{"compound": "Y3MgC4", "space_group": "No. 71", "method": "DFT-r2SCAN", "Y 4d electron count per atom (filled states)": 2.1, "centroid of the occupied Y 4d PDOS (EF = 0) [eV]": -2.91, "C 2p electron count per atom (filled states)": 3.3, "centroid of the occupied C 2p PDOS (EF = 0) [eV]": -4.33}
{"compound": "In4As3Bi", "space_group": "Amm2", "method": "PET-OMAD-S (machine-learned potential)", "lowest zone-centre optic mode frequency (negative when imaginary) [cm-1]": 21.31}
{"compound": "ordered Ta0.5Nb0.5Mo4", "space_group": "No. 2", "method": "DFT-r2SCAN", "mean atomic volume [Å³ per atom]": 16.0}
{"compound": "a-Al18.18O63.64Zr18.18", "system": "antisite zirconium on the aluminum site", "method": "DFT-HSE06", "remark": "this method missed its lab check; a learned potential made the glass; only 2 of 6 sites gave a value", "standard deviation over sites of the vertical charge transition level above the VBM, charge -1 to 0 [eV]": 0.25}
{"compound": "SrMg2Pt2", "space_group": "No. 139", "method": "DFT-r2SCAN", "average imaginary part of the interband relative permittivity (800–2500 nm)": 18}
{"compound": "Sc2Zn2AsSbO2", "space_group": "No. 99", "method": "DFT-PBEsol", "lowest zone-centre optic mode frequency (negative when imaginary) [cm-1]": 43.78}
{"compound": "HfFe4B2", "space_group": "No. 136", "method": "r2SCAN+SOC", "μ₀M_spin [T]": 1.29}
{"compound": "ScMnCo4", "space_group": "No. 216", "method": "DFT-r2SCAN", "density of electronic states at εF [per eV per atom]": 1.05}
{"compound": "Ce2Ru2Al", "space_group": "No. 64", "method": "DFT-r2SCAN", "bulk modulus B [GPa]": 84.1}
{"compound": "RhSeF", "space_group": "No. 156", "system": "hole carriers", "method": "HSE06+SOC", "thermoelectric power at 600 K and a carrier density of 1e+18 cm⁻³ [μV K⁻¹]": 575, "thermoelectric power at 600 K and a carrier density of 1e+19 cm⁻³ [μV K⁻¹]": 378, "thermoelectric power at 600 K and a carrier density of 1e+20 cm⁻³ [μV K⁻¹]": 191, "thermoelectric power at 600 K and a carrier density of 1e+21 cm⁻³ [μV K⁻¹]": 65}
{"compound": "β-sodium tetrahydridoborate", "space_group": "No. 137", "system": "hole carriers", "method": "HSE06+SOC", "maximum S²σ/τ at room temperature [×10¹⁰ W/(m K² s)]": 13, "maximum S²σ/τ at 600 K [×10¹⁰ W/(m K² s)]": 34, "maximum S²σ/τ at 900 K [×10¹⁰ W/(m K² s)]": 46}
{"compound": "Pb3Bi(PO4)3", "space_group": "No. 9", "method": "RPBE", "mean atomic volume [Å³ per atom]": 16.4}
{"compound": "diamond (carbon)", "system": "vacancy-boron pair (V_C–B_C)", "method": "DFT-HSE06", "remark": "B_C–v_C(-3) may not be converged", "charge-state transition level (2−/3−) referenced to the VBM [eV]": 5.12, "charge-state transition level (2−/3−) under the CBM [eV]": 0.18}
{"compound": "CaMg5Zn2", "space_group": "Immm", "method": "DFT-r2SCAN", "average QTAIM atomic volume of Ca [Å³]": 16.7, "average QTAIM atomic volume of Mg [Å³]": 13.4, "average QTAIM atomic volume of Zn [Å³]": 47.5}
{"compound": "ZrNb2W", "space_group": "P4/mmm", "method": "DFT-r2SCAN", "formation energy from the elements [eV/atom]": 0.07}
{"compound": "ferroelectric orthorhombic hafnium(IV) oxide", "system": "interstitial aluminum atom, in the growth environment that most promotes this defect", "method": "r2SCAN with HSE06 band edges", "remark": "further charges may be stable", "charge-state +3 formation energy (EF at the VB maximum) [eV]": -8.26, "charge-state 0 formation energy (EF at the VB maximum) [eV]": 5.84, "charge-state -1 formation energy (EF at the VB maximum) [eV]": 10.78}
{"compound": "MnPd4Au2", "space_group": "No. 1", "method": "DFT-r2SCAN", "computed energy band gap [eV]": 0.00}
{"compound": "FrMnSe2", "space_group": "C2/c", "method": "r2SCAN+rVV10 shifted to the HSE06 gap", "long-wavelength limit of the optical refractive index n∞": 2.44, "electronic part of the relative permittivity (εel)": 5.95, "refractive index at 589 nm": 2.56, "optical anisotropy Δn in the long-wavelength limit": 0.539, "birefringence at a wavelength of 589 nm": 0.750, "photon energy at which the direct absorption coefficient reaches 1 μm⁻¹ [eV]": 1.21}
{"compound": "FeSn2", "space_group": "C2/m", "method": "DFT-r2SCAN", "density of electronic states at εF [per eV per atom]": 0.52}
{"compound": "La5InS8", "space_group": "I-4", "system": "at 300 K", "method": "DFT-r2SCAN", "frequency below which phonons contribute 50% of κL [cm-1]": 34, "frequency below which phonons contribute 90% of κL [cm-1]": 106}
{"compound": "spinel cadmium indium selenide", "method": "r2SCAN+rVV10", "shear modulus [GPa]": 18.7, "elastic modulus (E) [GPa]": 51.0, "Poisson ratio": 0.37, "volumetric mass density [g/cm^3]": 5.92, "bulk modulus B [GPa]": 63.4, "universal anisotropic index": 2.6, "experimental value": "CdIn2Se4 (tetragonal pseudocubic, P-42m): density 5.54 g/cm³"}
{"compound": "scheelite-type potassium tetraoxoruthenate(VII)", "method": "DFT-r2SCAN", "phonon free energy at 50 K [meV atom⁻¹]": 60, "phonon free energy at 100 K [meV atom⁻¹]": 56, "phonon free energy at 200 K [meV atom⁻¹]": 39, "phonon free energy at 298 K [meV atom⁻¹]": 14, "phonon free energy at 600 K [meV atom⁻¹]": -99, "phonon free energy at 1000 K [meV atom⁻¹]": -305}
{"compound": "BaSi2O2N2", "space_group": "No. 60", "system": "antisite nitrogen on the silicon sublattice, in the growth environment that most promotes this defect", "method": "r2SCAN with HSE06 band edges", "formation energy with the Fermi level at midgap [eV]": 9.28}
{"compound": "BaGdZn3GaO7", "space_group": "No. 186", "method": "r2SCAN and HSE06", "remark": "has imaginary modes", "electronic part of the relative permittivity (εel)": 3.57, "refraction index": 1.89, "optical anisotropy Δn": 0.002, "reflectance in the transparent region below the gap": 0.095, "electronic polarizability αe [Å³ per formula unit]": 20.1, "highest longitudinal-optic (LO) polar mode frequency [cm-1]": 684}